crystal, symmetry, case, theory, remark, result
Nb3NiN, Cmcm, -, r2SCAN, -, (ρλ)_max (worst transport axis) 14.8 ×10⁻¹⁶ Ω m²; current spin polarization -1 %
MgZnPtO4, Imma, -, r2SCAN, -, modulus of rigidity 65.4 GPa; Young's modulus E 173 GPa; Poisson's coefficient ν 0.32; theoretical density 7.53 g/cm^3; incompressibility K 160 GPa; Ranganathan–Ostoja-Starzewski anisotropy index 0.39
VMg2Y3S8, R-3m, calculated at 300 K, r2SCAN, -, phonon frequency at which cumulative κ_lat reaches 50% of the total 44 cm⁻¹; phonon frequency at which cumulative κ_lat reaches 90% of the total 104 cm⁻¹
Ga2Mg2SeS4, P-3m1, "substitutional N impurity at the S site (N_S), 2d (1/3, 2/3, z) with z = 0.4", r2SCAN+rVV10 with HSE06 band edges, -, E(-1/0) - E_VBM 0.16 eV; E_CBM - E(-1/0) 1.18 eV
ScNbSn, P4/nmm, -, r2SCAN, -, magnetic moment at the Sc site 0.23 Bohr magnetons; magnetic moment at the Nb site 0.10 Bohr magnetons
GaFe3Si2, P6/mmm, -, r2SCAN, "metallic, and in good metals electrons carry most of the heat", K/G 1.54; vl 6.83 km s⁻¹; transverse sound velocity 4.03 km s⁻¹; average sound speed v_avg 4.46 km s⁻¹; TD 558 K; κ_min 1.5 W m-1 K-1
Mn3Mg2O8, R-3m, -, r2SCAN+U, -, valence band edge splitting ΔEv between spin channels 0.17 eV; opposite-spin CBM relative to the overall CBM 0.32 eV
Ni2Mg, Pnma, -, r2SCAN+rVV10, -, density of states within about 0.4 eV of the Fermi energy 0.897 states/eV per atom
Ru4LuYGe2Si2, Amm2, -, r2SCAN, -, theoretical density 8.570 g/cm^3; mean NN distance 2.521 Å; cell parameter a 5.920 Å; cell parameter along the b axis 5.921 Å; lattice parameter c 9.613 Å; mean separation ⟨d⟩ between yttrium and its 18 closest neighbors 3.242 Å
In2Ag4Mg3, P-3m1, -, r2SCAN, -, modulus of rigidity 26.2 GPa; Young's modulus E 70.2 GPa; Poisson's coefficient ν 0.34; theoretical density 7.15 g/cm^3; incompressibility K 72.9 GPa; Ranganathan–Ostoja-Starzewski anisotropy index 7.1
RhTlF5, C2/c, -, r2SCAN, -, conduction-band effective mass 35.00 m_e
La2Zr2O7(110) [Fd-3m]/NdScO3(100) [Pnma] interface, -, -, r2SCAN+rVV10 with HSE06 band edges, 4f levels left out, VBM of the film relative to the substrate 0.25 eV; CBM of the film relative to the substrate -0.32 eV